Task: estimate the PBEsol result for hexagonal Zr$_{3}$As (P6$_{3}$/mmc).
Answer: cell volume V (Z = 2) 156.0 Å³